Simulation summary

tetragonal Co2 Ti3 W1 in P4/mmm, #123 / SevenNet-0 (machine-learned potential) / cell volume (6 atoms) 84.98 Å³
trigonal Mg4 S1 Se2 Te1 in P3m1, #156 / PET-MAD-S 1.6 (machine-learned potential) / cell volume 216.7 Å³ / number of formula units Z 1
monoclinic Cr1 P2 in C2/m, #12 / PET-OMat-S (machine-learned potential) / cell volume (12 atoms) 151.1 Å³
CsAlS3 in P21/c / r2SCAN+rVV10 / cell volume 558.6 Å³ / number of formula units Z 4 / volume per atom 27.93 Å³
tetragonal Al1 Ba1 Cu1 Si2 in I$\bar{4}$m2, #119 / r2SCAN+SOC / cell volume 198.4 Å³ / number of atoms in the cell 10
cubic InN / PET-MAD-S 1.6 (machine-learned potential) / cell volume 124.7 Å³ / number of atoms in the cell 8 / volume per atom 15.59 Å³
monoclinic Ge9 Pb1 in Cm, #8 / GFN1-xTB (tight binding) / cell volume (Z = 2) 514.9 Å³
tetragonal Ag2 Ga1 In1 Se4 in I$\bar{4}$, #82 / GGA-PBEsol / cell volume 412.2 Å³ / number of formula units Z 2 / volume per atom 25.76 Å³
Sb6WO12 in R-3 / r2SCAN+D3(BJ) / cell volume (hexagonal axes) 904.3 Å³ / number of atoms in the cell 57
monoclinic Ge1 Mn1 Te4 in C2/m, #12 / r2SCAN+rVV10 / cell volume (12 atoms) 319.1 Å³
trigonal Al1 N5 Nb1 W3 in P3m1, #156 / GGA-PBE / cell volume 102.1 Å³ / number of formula units Z 1
rhombohedral Ba4 Br1 F1 N2 in R$\bar{3}$m, #166 / r2SCAN-L / cell volume (hexagonal axes, 24 atoms) 619.2 Å³ / volume per atom 25.80 Å³
MnWO4(SeO3) in P-1 / r2SCAN+U+rVV10 / cell volume (Z = 2) 235.2 Å³
PtNiGeSi in Pmn21 / PET-OMat-S (machine-learned potential) / cell volume (8 atoms) 116.9 Å³
orthorhombic Au1 Ga1 Ti1 in Immm, #71 / r²SCAN / cell volume 196.3 Å³ / number of atoms in the cell 12 / volume per atom 16.36 Å³
orthorhombic Hf1 N3 Ti2 in Immm, #71 / r²SCAN / cell volume (12 atoms) 123.4 Å³
cubic Br6 Cl1 Nb1 Rb2 in Fd$\bar{3}$m, #227 / r²SCAN / cell volume (Z = 8) 2921 Å³
Ga6NP4As in R3 / GAM / cell volume (hexagonal axes) 712.9 Å³ / number of atoms in the cell 36
monoclinic Hf3 N6 Y2 in C2/m, #12 / r²SCAN / cell volume (22 atoms) 299.9 Å³ / volume per atom 13.63 Å³
orthorhombic Al2 Ru1 W1 in Ama2, #40 / GGA-PBEsol / cell volume (Z = 4) 230.9 Å³
orthorhombic Ir1 La1 Ni4 in Cmmm, #65 / r²SCAN / cell volume (Z = 2) 176.5 Å³
WGeTi in I4mm / GGA-PBEsol / cell volume (Z = 2) 91.07 Å³
Tl3TaSe4 in I-43m / revPBE / cell volume 547.4 Å³ / number of formula units Z 2
AgCd2InS4 in I-42m / GGA-PBEsol / cell volume 388.5 Å³ / number of formula units Z 2
NaTaO3 in R3c / GGA-PBEsol / cell volume (hexagonal axes, Z = 6) 356.6 Å³
BaPbTi2O6 in Pmm2 / GGA-PBEsol / cell volume (Z = 1) 126.5 Å³
BaCaPb2O6 in P4/mmm / LDA / cell volume 146.5 Å³ / number of atoms in the cell 10 / volume per atom 14.65 Å³
1T-TaS$_2$ / PBE+D3(BJ) / cell volume (Z = 1) 55.37 Å³
monoclinic Ca1 In2 O1 S3 in Cm, #8 / LDA / cell volume 282.1 Å³ / number of atoms in the cell 14
orthorhombic B1 C1 V2 in Amm2, #38 / HSE / cell volume 67.08 Å³ / number of formula units Z 2
triclinic As1 Cs4 Nb1 S3 in P1, #1 / HSE06+D3 / cell volume (Z = 2) 625.7 Å³
Pt2Al3 in P-3m1 / r²SCAN / cell volume 79.70 Å³ / number of formula units Z 1 / volume per atom 15.94 Å³